Task: estimate the r2SCAN+U result for Cu<sub>3</sub>V<sub>2</sub>O<sub>8</sub> (R-3m).
Answer: maximum atomic magnetic moment μ<sub>max</sub> 0.71 Bohr magnetons, J<sub>s</sub> 0.00 T and FM stabilisation energy against the most favourable competing order -9 meV per magnetic atom

Task: estimate the HSE06 hybrid DFT result for Zr3TiO8 (I-42m).
Answer: computed energy gap 5.13 eV